Computed values

Formula & Symmetry & Case & Functional & Remark & Result \\
\hline
hexagonal LaBr3 & P63/m & - & r²SCAN+rVV10 & - & square root of the c-axis mean-square displacement (MSD) of La at 298 K 0.094 angstrom; 298 K rms displacement ⟨u_⊥c²⟩^(1/2) of lanthanum atoms 0.108 angstrom; square root of the c-axis mean-square displacement (MSD) of Br at 298 K 0.114 angstrom; 298 K rms displacement ⟨u_⊥c²⟩^(1/2) of bromine atoms 0.116 angstrom \\
InGa5Sb6 & P3m1 & -3% biaxial strain in the (10-10) plane & HSE12s & - & volume 28.5 Å3/atom \\
Ca$_{2}$Ir$_{2}$Sb & C2/c & - & r2SCAN meta-GGA & - & calculated energy gap 0.00 eV \\
Mo$_{2}$B(101) [I4/mcm]/MgI$_{2}$(0001) [P$\bar{3}$m1] interface & - & - & r²SCAN+rVV10 & this method failed a lab check: work of separation & ideal work of separation (W$_{sep}$) 0.62 J m-2 \\
Bi2VSbO8 & I-4 & 1 + 1 superlattice & DFT-LDA & doubtful: it includes the strain energy of another functional's geometry & formation energy from the elements -1.95 eV per atom \\
Na4MgTeO6 & C2 & Na vacancy, site 2a at 0 0 0, in the growth that favours it most & r²SCAN with HSE06 band edges & further charges may be stable & charge-state +1 formation energy (E$_{F}$ at the VB maximum) 2.09 eV; charge-state 0 formation energy (E$_{F}$ at the VB maximum) 1.52 eV; charge-state -1 formation energy (E$_{F}$ at the VB maximum) 3.20 eV \\
Cu$_{2}$ZnSnTeSe$_{3}$ & Cm & - & r²SCAN + SOC & The undoped crystal's own electrons and holes change the coefficient by 10 μV/K or more up to 10¹⁹ per cm³ at 300 K, up to 10²⁰ at 600 K and up to 10²⁰ at 900 K, and the second set's often at heavier doping and lower temperature too. Those values, of which some even have their sign reversed, hang on the overlap, and on giving electrons and holes the same relaxation time. r2SCAN can close a real gap. HSE06 gives these bands a gap of 0.48 eV & thermoelectric power of the undoped crystal at 300 K -32 uV/K; thermoelectric power of the undoped crystal at 600 K -44 uV/K; thermoelectric power of the undoped crystal at 900 K -39 uV/K \\
Fr4TeSe & P4/mmm & - & r²SCAN+rVV10 & - & E$_{hull}$ 28 meV per atom; mass density 5.45 g/cm³; spin-orbit-corrected formation energy per atom -1.185 eV per atom \\
Ge$_{2}$ON$_{2}$ & Imm2 & - & r²SCAN + SOC & - & magnitude of the valence-band spin splitting 0.00 meV; magnitude of the conduction-band spin splitting 0.00 meV \\
Cu$_{2}$SiSe$_{3}$ & Cc & temperature: 300, mass of: Se, mass: 127.6 & Boltzmann equation in r²SCAN, with Se's mass set to 127.6 & - & average lattice thermal conductivity at 300 K (BTE, r2SCAN) with the atomic mass of one element changed 3.61 W/(m K); largest principal value of the r2SCAN BTE lattice thermal conductivity tensor at 300 K with the mass of one element artificially altered 3.89 W/(m K); r2SCAN BTE phonon thermal conductivity κ$_{ph}$ in the direction of poorest heat conduction at 300 K, with one element assigned a different mass 3.36 W/(m K); ratio of κ$_{ph}$ along the most conductive direction to that along the least conductive at 300 K with one element assigned a different mass (Boltzmann transport, r²SCAN meta-GGA) 1.16; orientationally averaged lattice thermal conductivity κ$_{l}$ at 300 K with monoisotopic elements and mass substitution on one species (Peierls–Boltzmann equation, r2SCAN) 3.65 W/(m K); average phonon linewidth-to-frequency ratio at 300 K from the r2SCAN Boltzmann transport equation with the mass of one element modified 2.63 % \\
ZrNbGe & Pnma & - & r2SCAN meta-GGA & - & real permittivity ε′ at 633 nm 3.2; dielectric loss factor ε″ at 633 nm wavelength 21 \\
Cs$_{4}$AmO$_{6}$ & R$\bar{3}$c & - & r2SCAN meta-GGA & - & electron effective mass for density of states calculations 13 m₀; 300 K effective density of conduction-band states N$_{C}$ 1.2e+21 per cm³; spacing of the two lowest conduction bands in the spin channel of the CBM 0.00 eV; energy separation to the opposite-spin conduction band minimum 0.24 eV; hole mass 3.0 m₀; density of states effective mass of holes 3.4 m₀ \\
CdSb$_{2}$ & I4$_{1}$22 & - & DFT (PBEsol) & - & lowest optical phonon frequency at Γ (imaginary shown as negative) 33.03 1/cm \\
YAl$_{4}$ & Imma & - & r2SCAN meta-GGA & - & plasma frequency ω$_{p}$ 4.06 eV; v$_{F}$,rms 6.71 ×10⁵ m/s; λ × ρ$_{0}$ 21.8 ×10⁻¹⁶ Ω m²; lowest plasma frequency ω$_{p}$ 3.24 eV; largest principal plasma frequency 5.18 eV; ρ$_{0λ}$ along the best axis 14.6 ×10⁻¹⁶ Ω m² \\
delta-HfN & - & Ga$_{\mathrm{Hf}}$ center, 1 in every 16 substituted & r2SCAN meta-GGA & - & lattice constant a 4.501 angstrom; average bond length at the dopant site (6 nearest neighbors) 2.175 angstrom; volumetric strain based on volume per atom -0.694 % \\
NbRhTe$_{4}$ & Pmn2$_{1}$ & - & r²SCAN+rVV10 & - & DOS at the Fermi level (SOC included) 0.15 per eV per atom \\
Ca$_{2}$Au$_{4}$Al$_{3}$ & Cmce & - & r2SCAN meta-GGA & - & EFG tensor eigenvalue V$_{zz}$ for Ca 0.99 ×10²¹ V/m²; Ca quadrupolar asymmetry parameter η$_{Q}$ 0.74; modulus of the calcium nuclear quadrupole coupling e²Qq/h 0.972 MHz; maximum calcium nuclear quadrupole resonance (NQR) frequency 0.196 MHz \\
SbSeI & Pnma & T/K = 600 & r²SCAN+rVV10 & - & median mean free path Λ of thermal energy carriers 6.0 nm; median phonon group velocity (heat-carrying modes) 1.4 km s⁻¹; median lifetime of the phonons responsible for heat conduction 4.3 ps \\
Fr3HCl2 & P-3m1 & Rb substituting for Fr (next to 3 Cl and 3 H), 1 in 12 & DFT (PBEsol) & - & substitution energy -0.05 eV \\
TiSnPtS$_{6}$ & R3 & freestanding sheet, 3-layer & HSE06+D3 & - & cleavage energy 0.26 J m-2 \\
B$_{6}$C & Cmcm & - & r2SCAN meta-GGA & - & total magnetic moment per atom 0.00 μ_B/atom \\
CaSn$_{2}$S$_{5}$ & P$\bar{1}$ & - & r²SCAN+rVV10 shifted to the HSE06 gap & - & index of refraction at 589 nm along a principal axis tilted 42° from a 2.85; refractive index for 589 nm light polarised at an angle of 44° to the b-axis 2.95; RI at 589 nm (27° from the c axis) 3.02 \\
TlTbS2 & R-3m & holes & HSE06 hybrid DFT & - & Seebeck coefficient at 900 K and a carrier concentration of 1e+18 cm⁻³ 512 uV/K; Seebeck coefficient at 900 K and a carrier concentration of 1e+19 cm⁻³ 317 uV/K; Seebeck coefficient at 900 K and a carrier concentration of 1e+20 cm⁻³ 143 uV/K \\
(11$\bar{2}$0) Ba$_{2}$La$_{3}$Si$_{7}$ surface & P$\bar{6}$2m & terminated by La over 2 Si, 2 Si and Ba$_{2}$Si & r2SCAN meta-GGA & - & work function 2.97 eV \\